DFT (r2SCAN) gives Pd3B/InP(100) an interface energy E_int of 0.30 J/m2.
r²SCAN+U gives CaMn2O2(PO4)2 [Fddd] a C44 of 84.5 GPa, a C55 of 78.5 GPa and a C66 of 127 GPa.
DFT (r2SCAN) gives Zr3NiIrAuAl3 [P-6] a per-atom electron population of the occupied Au(5d) states of 9.5, a mean energy of the filled gold 5d states measured from the Fermi level of -5.70 eV, a per-atom electron population of the occupied Al(3p) states of 2.4 and a mean energy of the filled aluminum 3p states measured from the Fermi level of -3.18 eV.
DFT (r2SCAN) gives Co3WZr2 [R-3m] a ΔH_f of -0.13 eV per atom.
r²SCAN+rVV10 with HSE06 band edges predicts that CuGaS2(101) [I-42d] with a HfSe2(0001) [P-3m1] overlayer has a valence band offset (HfSe2 relative to CuGaS2) of 0.0543 eV and a conduction band offset (HfSe2 relative to CuGaS2) of -1.13 eV.
r²SCAN+rVV10 gives F-43m ZnSe(110) on Fm-3m Li2S(110) a W_sep of 1.10 J/m2, a closest atomic contact across the interface of 2.39 Å and an interfacial dipole of 1.27 eV.
r²SCAN+U+rVV10 predicts that Fe2BaKBr8 [P1] has an effective mass of electrons at an angle of 2° to the crystallographic b axis of 6.9 m₀ and an electron effective mass m* along a direction tilted 10° from the reciprocal axis a* of 35 m₀.
DFT-LDA gives Ti2TaPb3O9 [P-3m1] (on the lattice of Ba3TaTi2O9) a DOS within ~0.4 eV of E_F of 0.261 states/eV per atom.
hybrid DFT (HSE06) gives SiGe4C [P3m1] (+1.5% uniaxial strain along [1-100]) a volume of 18.8 Å³/atom.
PBEsol+SOC gives Rh6La2BC [Fm-3m] a DOS within ~0.2 eV of E_F of 0.536 states/eV per atom.
DD-RSH-CAM gives a lanthanum vacancy defect (VLa) in La3ONS2 [C2/m] (site 4i at 0.2 0 0.67) a trap level E_t − E_v (2-/3-) of 1.94 eV and a trap depth E_c − E_t (2-/3-) of 1.48 eV.
DFT (r2SCAN) predicts that MnRbH4 [C2/m] has a μ_0M of 0.42 T and a spin polarization at the Fermi level of 100 %.